Calculated properties

- tetragonal Mn₂Pd₉As (P4/mmm, No. 123): r²SCAN net magnetization 0.64 T, degree of spin polarisation at the Fermi energy -21 %